magnesium cadmium zinc sulfide (MgCdZn₂S₄) (space group I4̄2m), (102)-oriented surface, MgCdZn₂S₄-terminated, with MgCdZn₂S₄ beneath, from the bulk band edges by HSE06 => surface ionization energy 6.84 eV